Simulation summary

CdMg2O3 in Cmc2_1
functional: DFT (PBEsol)
remark: doubtful
hole mass (harmonic mean over directions): 1.146 m_e